- Ag2GeTe3 in Cmc2_1, mobile holes (h⁺): HSE06+SOC maximum PF/τ at 300 K 3.9 ×10¹⁰ W/(m K² s), maximum PF/τ at 600 K 13 ×10¹⁰ W/(m K² s), maximum PF/τ at 900 K 23 ×10¹⁰ W/(m K² s)
- monocalcium aluminate-II, free carriers (electrons): HSE06+SOC maximum PF/τ at 300 K 2.7 ×10¹⁰ W/(m K² s), maximum PF/τ at 600 K 7.5 ×10¹⁰ W/(m K² s), maximum PF/τ at 900 K 14 ×10¹⁰ W/(m K² s)
- ZnSe in R3m, electrons: r2SCAN+SOC maximum PF/τ at 300 K 1.4 ×10¹⁰ W/(m K² s), maximum PF/τ at 600 K 3.9 ×10¹⁰ W/(m K² s), maximum PF/τ at 900 K 7.0 ×10¹⁰ W/(m K² s)
- sulvanite Cu3NbTe4 in P-43m, electrons: r2SCAN+SOC (remark: The undoped crystal's own electrons and holes change the coefficient by 10 μV/K or more up to 10¹⁸ per cm³ at 900 K, and the second set's often at heavier doping and lower temperature too. Those values hang on the gap, and on giving electrons and holes the same relaxation time. r2SCAN usually makes a gap too narrow. HSE06 gives these bands a gap of 1.41 eV) maximum PF/τ at 300 K 14 ×10¹⁰ W/(m K² s), maximum PF/τ at 600 K 31 ×10¹⁰ W/(m K² s), maximum PF/τ at 900 K 43 ×10¹⁰ W/(m K² s)
- ErB2C2 in P4/mbm, free carriers (electrons): hybrid DFT (HSE06) maximum PF/τ at 300 K 1.5 ×10¹⁰ W/(m K² s), maximum PF/τ at 600 K 5.1 ×10¹⁰ W/(m K² s), maximum PF/τ at 900 K 8.8 ×10¹⁰ W/(m K² s)
- Sc3OsC4 in C2/m, mobile holes (h⁺): r2SCAN+SOC (remark: The undoped crystal's own electrons and holes change the coefficient by 10 μV/K or more up to 10²¹ per cm³ at 300 K, up to 10²¹ at 600 K and up to 10²¹ at 900 K, and the second set's often at heavier doping and lower temperature too. Those values hang on the overlap, and on giving electrons and holes the same relaxation time. r2SCAN can close a real gap. HSE06 gives these bands no gap) maximum PF/τ at 300 K 3.2 ×10¹⁰ W/(m K² s), maximum PF/τ at 600 K 7.2 ×10¹⁰ W/(m K² s), maximum PF/τ at 900 K 7.7 ×10¹⁰ W/(m K² s)
- ZrSnF6 in Fm-3m, electrons: r2SCAN+SOC maximum PF/τ at 300 K 16 ×10¹⁰ W/(m K² s), maximum PF/τ at 600 K 26 ×10¹⁰ W/(m K² s), maximum PF/τ at 900 K 26 ×10¹⁰ W/(m K² s)
- L12 yttrium trialuminide, mobile holes (h⁺): HSE06+SOC maximum PF/τ at 300 K 0.079 ×10¹⁰ W/(m K² s), maximum PF/τ at 600 K 0.039 ×10¹⁰ W/(m K² s)